Calculated properties

Task: estimate the r2SCAN result for CuMg4La (P-62m, no. 189).
Answer: plasma frequency 3.4 eV, square root of the mean-square Fermi velocity 0.41 ×10⁶ m/s, ħω_ln 13 meV, λ-weighted rms phonon frequency √⟨ω²⟩ 17 meV, EPC constant λ × second moment of the phonon energy ⟨ω²⟩ 100 meV² and phonon energy ħω where cumulative λ(ω) reaches λ/2 12 meV

Q: What does r2SCAN give for SrPdIn4 (Cmcm)?
A: The plasma frequency along the a axis is 5.9 eV, the Drude plasma frequency along b is 4.2 eV and the ħω_p,c is 4.8 eV.

Q: What does r2SCAN give for Al2Ru2LaB (P4/mmm, no. 123)?
A: The plasma frequency along the a axis is 2.8 eV and the ħω_p,c is 3.6 eV.